NiTeO3 (nickel tellurite) in Pnma | Boltzmann equation in r2SCAN+U (remark: without scattering by spins) | ratio of the best direction's lattice thermal conductivity to the worst's at 300 K by the Boltzmann equation in r2SCAN+U: 1.10 | lattice thermal conductivity in its worst direction at 300 K by the Boltzmann equation in r2SCAN+U: 4.38 W/(m K) | mean lattice thermal conductivity in r2SCAN+U at 300 K: 4.50 W/(m K)